* Ti2NbP in Cmcm: r2SCAN volume-normalized absorption cross section of a small nanosphere in water (400–700 nm) 13 μm²/μm³, volume-normalized absorption cross section of a small nanosphere in water (700–1350 nm) 4.8 μm²/μm³
* monoclinic KCuTiSeS₂ in P2₁/m: r2SCAN volume-normalized absorption cross section of a small nanosphere in water (400–700 nm) 13 μm²/μm³, volume-normalized absorption cross section of a small nanosphere in water (700–1350 nm) 2.5 μm²/μm³
* orthorhombic Cu₇Ag in Cmmm: r2SCAN volume-normalized absorption cross section of a small nanosphere in water (400–700 nm) 28 μm²/μm³, volume-normalized absorption cross section of a small nanosphere in water (700–1350 nm) 0.97 μm²/μm³
* monoclinic AuBi₃ in P2₁/m: r2SCAN+rVV10 volume-normalized absorption cross section of a small nanosphere in water (400–700 nm) 9.3 μm²/μm³, volume-normalized absorption cross section of a small nanosphere in water (700–1350 nm) 2.6 μm²/μm³
* tetragonal Ba₂PdCu₃Sb₄ in P4̄m2: r2SCAN volume-normalized absorption cross section of a small nanosphere in water (400–700 nm) 17 μm²/μm³, volume-normalized absorption cross section of a small nanosphere in water (700–1350 nm) 10 μm²/μm³
* tetragonal FeCo₃ in I4/mmm: r2SCAN volume-normalized absorption cross section of a small nanosphere in water (400–700 nm) 15 μm²/μm³, volume-normalized absorption cross section of a small nanosphere in water (700–1350 nm) 4.5 μm²/μm³
* U2N3 in Ia-3: r2SCAN volume-normalized absorption cross section of a small nanosphere in water (400–700 nm) 4.8 μm²/μm³, volume-normalized absorption cross section of a small nanosphere in water (700–1350 nm) 6.5 μm²/μm³
* monoclinic SrPt₃Si in C2/m: r2SCAN volume-normalized absorption cross section of a small nanosphere in water (400–700 nm) 19 μm²/μm³, volume-normalized absorption cross section of a small nanosphere in water (700–1350 nm) 4.7 μm²/μm³
* orthorhombic Sc₆RhZn₂ in Immm: r2SCAN volume-normalized absorption cross section of a small nanosphere in water (400–700 nm) 21 μm²/μm³, volume-normalized absorption cross section of a small nanosphere in water (700–1350 nm) 4.8 μm²/μm³
* Ta5Mo4Zn in P4/mmm: r2SCAN volume-normalized absorption cross section of a small nanosphere in water (400–700 nm) 12 μm²/μm³, volume-normalized absorption cross section of a small nanosphere in water (700–1350 nm) 4.4 μm²/μm³
* orthorhombic Ag₂InAl in Pmm2: r2SCAN volume-normalized absorption cross section of a small nanosphere in water (400–700 nm) 10 μm²/μm³, volume-normalized absorption cross section of a small nanosphere in water (700–1350 nm) 2.5 μm²/μm³
* hexagonal CaAg₆Al₄ in P6̄m2: r2SCAN volume-normalized absorption cross section of a small nanosphere in water (400–700 nm) 21 μm²/μm³, volume-normalized absorption cross section of a small nanosphere in water (700–1350 nm) 2.7 μm²/μm³
* tetragonal Ba₄ZnGa in P4/mmm: r2SCAN+rVV10 volume-normalized absorption cross section of a small nanosphere in water (400–700 nm) 36 μm²/μm³, volume-normalized absorption cross section of a small nanosphere in water (700–1350 nm) 8.4 μm²/μm³
* Co5SiB2 in I4/mcm: r2SCAN volume-normalized absorption cross section of a small nanosphere in water (400–700 nm) 16 μm²/μm³, volume-normalized absorption cross section of a small nanosphere in water (700–1350 nm) 5.2 μm²/μm³
* orthorhombic La₂Pd₄Ga₃ in Cmce: r2SCAN volume-normalized absorption cross section of a small nanosphere in water (400–700 nm) 18 μm²/μm³, volume-normalized absorption cross section of a small nanosphere in water (700–1350 nm) 5.5 μm²/μm³
* hexagonal Ti₃Rh₂Pd₃ in P6̄2m: r2SCAN volume-normalized absorption cross section of a small nanosphere in water (400–700 nm) 10 μm²/μm³, volume-normalized absorption cross section of a small nanosphere in water (700–1350 nm) 4.8 μm²/μm³
* tetragonal LaAu₂Al₂ in I4/mmm: r2SCAN volume-normalized absorption cross section of a small nanosphere in water (400–700 nm) 20 μm²/μm³, volume-normalized absorption cross section of a small nanosphere in water (700–1350 nm) 6.2 μm²/μm³
* orthorhombic BaCu₃Ga₂ in Cmcm: r2SCAN volume-normalized absorption cross section of a small nanosphere in water (400–700 nm) 18 μm²/μm³, volume-normalized absorption cross section of a small nanosphere in water (700–1350 nm) 5.4 μm²/μm³
* ScPt2Al2 in P21/m: r2SCAN volume-normalized absorption cross section of a small nanosphere in water (400–700 nm) 17 μm²/μm³, volume-normalized absorption cross section of a small nanosphere in water (700–1350 nm) 4.9 μm²/μm³
* monoclinic TiPt₂Cu₂ in C2/m: r2SCAN volume-normalized absorption cross section of a small nanosphere in water (400–700 nm) 10 μm²/μm³, volume-normalized absorption cross section of a small nanosphere in water (700–1350 nm) 3.8 μm²/μm³
* orthorhombic NiCu₄Zn₃ in Immm: r2SCAN volume-normalized absorption cross section of a small nanosphere in water (400–700 nm) 24 μm²/μm³, volume-normalized absorption cross section of a small nanosphere in water (700–1350 nm) 2.6 μm²/μm³
* Ba2LaYS4 in P2/m: r2SCAN+rVV10 volume-normalized absorption cross section of a small nanosphere in water (400–700 nm) 9.3 μm²/μm³, volume-normalized absorption cross section of a small nanosphere in water (700–1350 nm) 40 μm²/μm³
* tetragonal BaNiPtGe₂ in I4̄m2: r2SCAN volume-normalized absorption cross section of a small nanosphere in water (400–700 nm) 25 μm²/μm³, volume-normalized absorption cross section of a small nanosphere in water (700–1350 nm) 6.5 μm²/μm³
* Y3Pt2Ge4 in C2/m: r2SCAN volume-normalized absorption cross section of a small nanosphere in water (400–700 nm) 17 μm²/μm³, volume-normalized absorption cross section of a small nanosphere in water (700–1350 nm) 6.9 μm²/μm³